Simulation summary

- Al4 Cu1 (#166): SevenNet-l3i5 (machine-learned potential) formation energy per atom -0.06 eV per atom
- junction between Al0.1875In0.8125P and Ga0.5625In0.4375As on a (001) InP substrate: HSE06 + spin-orbit coupling conduction band offset (Ga0.5625In0.4375As relative to Al0.1875In0.8125P) -0.542 eV, valence band offset (Al0.1875In0.8125P relative to Ga0.5625In0.4375As) -0.507 eV, computed Eg(In0.8125Al0.1875P) 1.676 eV, computed Eg(In0.4375Ga0.5625As) 0.627 eV
- Ba1 Ga1 Pd1 (#194): DFT-HSE06 formation energy per atom -0.66 eV per atom
- C1 La1 Mo1 Si2 W1 (#47): DFT-r2SCAN density of states at the Fermi energy including spin-orbit interaction 0.40 per eV per atom
- EuFeTeO6 (P-31c): r2SCAN+U m* of holes parallel to the (001) plane 3.0 m_e, mh* along c 4.7 m_e
- tetragonal CdZnTe2(001) [zincblende (100)] deposited on cubic InAs(100), coincidence cell 3: r2SCAN+rVV10 smallest atom-to-atom distance between the two slabs 2.42 Å
- O6 Sc1 Ta1 Zr1 (#102), electrons as charge carriers: r2SCAN + spin-orbit coupling 600 K Seebeck coefficient when doped to 1e+18 carriers per cubic centimeter -776 μV/K, 600 K Seebeck coefficient when doped to 1e+19 carriers per cubic centimeter -578 μV/K, 600 K Seebeck coefficient when doped to 1e+20 carriers per cubic centimeter -380 μV/K, 600 K Seebeck coefficient when doped to 1e+21 carriers per cubic centimeter -187 μV/K
- Hf7 O16 Te1 (#4): DFT-r2SCAN volume per atom 11.9 Å3/atom
- Ca1 Ir1 O6 Pt1 (#163): DFT-r2SCAN size of the O NMR quadrupolar coupling CQ 5.18 MHz, highest pure quadrupole resonance frequency of oxygen 1.40 MHz
- O5 Sc2 Se2 Ti2 (#139): DFT-r2SCAN r2SCAN-calculated gap in the absence of spin-orbit effects 0.59 eV
- orthorhombic germanium(IV) sulfide (#43): DFT-PBE (remark: it relaxed far from the starting structure) formation energy per atom -0.33 eV per atom; vs expt.: GeS2 (phase not stated): formation enthalpy -125.4 kJ/mol, or -0.4332 eV/atom (298 K)
- Ba2MnZn2As2O2 (I4/mmm): DFT-r2SCAN net spin moment 0.00 μB per atom